{"compound": "AlLiS2", "space_group": "I-42d", "method": "rev-vdW-DF2", "unit cell volume [Å³]": 316.7, "number of atoms in the cell": 16, "volume per atom [Å³]": 19.79}